DFT results

- Ca3H2I4 (I4/mmm): DFT-PBEsol cell volume V 678.0 Å³, number of atoms in the cell 18, volume per atom 37.67 Å³
- α-InCl (P2_13): AM05 conventional cell volume (Z = 32) 1850 Å³
- CaZn4Se5 (I-4m2): PET-OMAD-S (machine-learned potential) volume of the unit cell 488.0 Å³, number of formula units Z 2
- Ir2HgGa (Pm-3m): DFT (r2SCAN) cell volume 249.8 Å³, number of atoms in the cell 16
- Au12In3Sb (Fmm2): DFT-PBEsol cell volume V 1163 Å³, number of formula units Z 4
- Ta2HfAl9 (Fmmm): optB88-vdW cell volume V (Z = 4) 785.6 Å³, volume per atom 16.37 Å³
- Ba4ZrTi2SnO12 (R-3m): hybrid DFT (HSE06) unit cell volume (hexagonal axes, 60 atoms) 805.8 Å³, volume per atom 13.43 Å³
- WSnMo2S8 (P-6m2): r2SCAN+D3(BJ) cell volume V 227.8 Å³, number of formula units Z 1
- RbNaZrF6 (Cmcm): DFT (r2SCAN) unit-cell volume (Z = 4) 608.8 Å³
- MgGeP2 (Pna21): DFT (r2SCAN) unit cell volume 354.2 Å³, number of formula units Z 4, volume per atom 22.14 Å³
- Zr2PdIn (P4/mmm): SevenNet-l3i5 (machine-learned potential) unit-cell volume (Z = 1) 83.68 Å³
- TiCo3 (P63/mmc): DFT (r2SCAN) (remark: doubtful) cell volume (Z = 4) 185.0 Å³
- ScInN2 (R-3m): SevenNet-l3i5 (machine-learned potential) unit-cell volume (hexagonal axes) 148.1 Å³, number of formula units Z 3
- Ta2Au2C (R-3m): hybrid DFT (HSE06) unit-cell volume (hexagonal axes, 15 atoms) 230.2 Å³
- ordered Cd0.6Hg0.4Se0.8Te0.2 (Imm2): hybrid DFT (HSE06) unit cell volume 607.2 Å³, number of atoms in the cell 20
- ScAlCO (P6_3mc): hybrid DFT (HSE06) volume of the unit cell 92.32 Å³, number of formula units Z 2
- Rb6Cd8O11 (C2/c): DFT (r2SCAN) unit cell volume (100 atoms) 1898 Å³
- AgCuIn2SeSTe2 (P1): hybrid DFT (HSE06) cell volume 227.0 Å³, number of formula units Z 1, volume per atom 28.38 Å³
- Li3MoO3F3 (R3): PBEsol0 unit cell volume (hexagonal axes, 30 atoms) 298.5 Å³, volume per atom 9.949 Å³
- YPtP2 (I-4m2): WC unit cell volume 147.0 Å³, number of formula units Z 2
- Ru4IrRhSi2 (P-4m2): PET-OMat-S (machine-learned potential) unit cell volume (8 atoms) 111.8 Å³
- ScMnSi (P-62m): DFT (r2SCAN) conventional cell volume 148.1 Å³, number of atoms in the cell 9
- HfZr2Ru3 (P4/mmm): MS0 conventional cell volume (Z = 1) 102.1 Å³
- Al2Se3 (C2/m): CHGNet 0.3.0+D3(BJ) (machine-learned potential) conventional cell volume (20 atoms) 437.1 Å³, volume per atom 21.86 Å³